* tetragonal Cu2AuInTiSe4 [#111]: DFT-PBEsol atomic volume 24.1 Å³/atom
* rhombohedral Sc4PdPt2Zn [#166]: DFT-r2SCAN electric field gradient Vzz at Pd -0.23 ×10²¹ V/m², quadrupole asymmetry parameter for palladium 0.00, abs(CQ) for Pd 3.73 MHz, highest pure quadrupole resonance frequency of palladium 1.12 MHz, electric field gradient Vzz at Zn -0.22 ×10²¹ V/m², quadrupole asymmetry parameter for zinc 0.00